Computed values

Q: What does r²SCAN give for intermetallic MnOs₈Cu [P-3m1]?
A: The cell volume (20 atoms) is 277.2 Å³.

Task: estimate the GGA-PBEsol result for Hg₄S₂SeTe [R3m].
Answer: unit cell volume (hexagonal axes) 688.6 Å³, number of formula units Z 3 and volume per atom 28.69 Å³